Computed values

formula & symmetry & theory & result \\
\hline
InZn$_2$AsTe$_2$ & #156 & HSE06 & calculated smallest direct band-gap energy E$_g$,dir 1.19 eV; calculated band gap including spin-orbit coupling 0.95 eV \\
ThAg$_2$RbCl$_8$ & #2 & HSE06 & calculated smallest direct band-gap energy E$_g$,dir 0.44 eV; calculated band gap including spin-orbit coupling 0.43 eV \\
C$_3$H$_5$BrN$_2$O & #14 & r2SCAN+rVV10 & calculated smallest direct band-gap energy E$_g$,dir 4.45 eV \\
VBaRbSe$_4$ & #11 & HSE06 & calculated smallest direct band-gap energy E$_g$,dir 1.99 eV; calculated band gap including spin-orbit coupling 1.91 eV \\